First-principles data

[MS1] Ta3MnRh4 (space group I4/mmm) (remark: another spin order may be lower): magnetic moment per formula unit = 3.35 μB
[PBEsol+SOC] FeGaPb (space group F4̄3m) (remark: not the ground state): total magnetic moment = 2.11 μB per formula unit
[GGA-PBEsol] LaV₂BiO₆ (space group R32) (remark: another spin order may be lower): magnetic moment = 3.86 μB/formula unit
[r²SCAN] Lu₂Si₂O₇ (space group C2/m): net magnetic moment = 0.00 μB/formula unit
[vdW-DF-cx] Rb₃Rh₂I₉ (space group P6₃/m): total spin moment = 0.00 μB per formula unit
[r²SCAN] Hf₄TaZn₃ (space group P4/mmm): total magnetic moment = 0.00 μB per formula unit
[r2SCAN+rVV10] RbAgSe (space group P6̄m2): total magnetic moment per formula unit = 0.00 μB
[r²SCAN] AgZn (space group Pnma): total spin moment = 0.00 μB/formula unit
[r2SCAN+rVV10] Rb₄Tl₃In₃ (space group Imm2): net magnetic moment = 0.00 μB/formula unit
[r²SCAN] La14AlSn (space group P4/mmm): total magnetic moment per formula unit = 0.00 μB
[r2SCAN+rVV10] Ag₂Bi₂O₃ (space group P2): net magnetic moment = 0.00 μB per formula unit
[r²SCAN] MgCdZn2Te2Se2 (space group P21212): magnetic moment = 0.00 μB per formula unit
[OFR2] Heusler Co₂FeSi: net moment per formula unit = 5.7 μB
[HSE06] Co₅GaC₂ (space group Immm) (remark: another spin order may be lower): total magnetic moment = 1.88 μB/formula unit
[r²SCAN] BiCu₃O₂(SeO₃)₂Cl francisite: net moment = 3.0 μB/formula unit
[GGA-PBE] Cs₃LiPb₄ (space group R3m): magnetic moment = 0.00 μB per formula unit